First-principles data

Formula  Theory  Work of separation [J/m²]  Shortest distance across [Å]  Interface dipole [eV]
copper aluminum disulfide (110)/gallium phosphide (110) interface  r2SCAN+rVV10  1.65  2.23  0.137